At the DFT-r2SCAN level, RbCa2Ta3O10 (space group P4/mmm) shows a unit cell volume of 230.1 Å³ and a number of formula units Z of 1.